Crystal	Symmetry	Method	Result
BaSr2MgGe2O8	P-3m1	r²SCAN	volume of the unit cell (Z = 1) 194.5 Å³
orthorhombic CsHg<sub>2</sub>TlTe<sub>4</sub>	I222	GGA-PBEsol	cell volume 625.2 Å³; number of atoms in the cell 16
monoclinic Sr<sub>2</sub>IrZn<sub>2</sub>	C2/m	r²SCAN	volume of the conventional unit cell 524.0 Å³; number of formula units Z 4; volume per atom 26.20 Å³
hexagonal La<sub>6</sub>FeSn<sub>2</sub>	P-62m	r²SCAN	volume of the unit cell (9 atoms) 286.1 Å³; volume per atom 31.79 Å³
tetragonal Si<sub>3</sub>GeO<sub>8</sub>	I-42m	r2SCAN+D3(BJ)	volume of the unit cell 255.9 Å³; number of formula units Z 2
monoclinic La<sub>2</sub>Ti<sub>2</sub>GeO<sub>9</sub>	C2/m	HSE06	unit-cell volume (Z = 4) 715.7 Å³
Li3InF6	Fm-3m	r²SCAN	unit-cell volume (40 atoms) 501.7 Å³
cubic Ti<sub>3</sub>NbAl<sub>12</sub>	Im-3m	GGA-PBEsol	cell volume (32 atoms) 495.8 Å³; volume per atom 15.49 Å³
monoclinic Mo<sub>2</sub>WRu<sub>4</sub>Co	C2/m	GGA-PBEsol	cell volume V 219.8 Å³; number of formula units Z 2
rhombohedral LiZnSnSbO<sub>6</sub>	R3	r2SCAN+rVV10	cell volume (hexagonal axes, 30 atoms) 321.0 Å³
tetragonal TiPtGe	P4<sub>2</sub>/mmc	r²SCAN	unit cell volume (6 atoms) 107.9 Å³
monoclinic lithium indium double tungstate	C2/c	HSE06	unit cell volume (48 atoms) 557.8 Å³
tetragonal CaMgGe	P4/nmm	GGA-PBEsol	conventional cell volume (6 atoms) 139.1 Å³; volume per atom 23.19 Å³
rhombohedral BiSb<sub>3</sub>SeTe<sub>5</sub>	R3m	PET-MAD-S 1.6+D3(BJ) (machine-learned potential)	volume of the unit cell (hexagonal axes, 30 atoms) 967.2 Å³; volume per atom 32.24 Å³
monoclinic Pb<sub>2</sub>Hg<sub>2</sub>SeTe<sub>3</sub>	Pm	GGA-PBEsol	volume of the conventional unit cell (8 atoms) 263.9 Å³; volume per atom 32.99 Å³
Ga2Se5	C2/m	LDA	unit cell volume 322.8 Å³; number of formula units Z 2